Computed values

## La2MnRh2 in Immm
PET-OMat-S (machine-learned potential) results
K_0: 71 GPa

## lanthanum monosulfide (100) [Fm3̄m]/titanium nitride (100) [Fm3̄m] stack, fit 2
r2SCAN+rVV10 results
interface separation energy: 1.02 J m⁻²
minimum interfacial distance: 2.52 Å
interfacial contact potential: -0.848 eV

## MnTiSnO₆ in No. 102
r2SCAN+U results
Mn spin moment magnitude (with SOC): 2.62 Bohr magnetons

## MgFe₆P₄ in No. 187
DFT-r2SCAN results
total magnetic moment per atom: 0.53 Bohr magnetons per atom

## ZrS(101) in No. 109, terminated by a half layer of S, with S and Zr beneath, from the bulk band edges
DFT-r2SCAN results
CBM depth below vacuum: 4.56 eV

## GaAs₀.₅₆₂₅P₀.₃₁₂₅Sb₀.₁₂₅/Al₀.₅₆₂₅Ga₀.₄₃₇₅As₀.₉₃₇₅P₀.₀₆₂₅ grown on GaAs(001)
HSE06+SOC results
conduction band offset (Al₀.₅₆₂₅Ga₀.₄₃₇₅As₀.₉₃₇₅P₀.₀₆₂₅ relative to GaAs₀.₅₆₂₅P₀.₃₁₂₅Sb₀.₁₂₅): 0.159 eV
valence band offset (GaAs₀.₅₆₂₅P₀.₃₁₂₅Sb₀.₁₂₅ relative to Al₀.₅₆₂₅Ga₀.₄₃₇₅As₀.₉₃₇₅P₀.₀₆₂₅): 0.443 eV
computed bandgap of GaAs₀.₅₆₂₅P₀.₃₁₂₅Sb₀.₁₂₅: 1.354 eV
computed bandgap of Al₀.₅₆₂₅Ga₀.₄₃₇₅As₀.₉₃₇₅P₀.₀₆₂₅: 1.956 eV

## I2Br in C2, +2% uniaxial strain along [010]
HSE06+D3 results
remark: doubtful: it relaxed to a cell whose proportions differ from the given one's by over 8%
computed electronic band gap: 2.24 eV

## NbMo4Co in F-43m
DFT-r2SCAN results
remark: not the ground state
total magnetic moment per atom: 0.56 Bohr magnetons per atom